GGA-PBE gives MoO2Cl2 [Fmm2] a volume of the unit cell (Z = 4) of 488.2 Å³.
r²SCAN predicts that fcc Cu has a cell volume of 46.23 Å³ and a number of atoms in the cell of 4.
SevenNet-l3i5 (machine-learned potential) predicts that MgZnO2 [P4/mmm] has a cell volume V of 39.78 Å³ and a number of formula units Z of 1.
r²SCAN gives Li5AlO4 [Pmmn] a unit cell volume of 184.0 Å³ and a number of formula units Z of 2.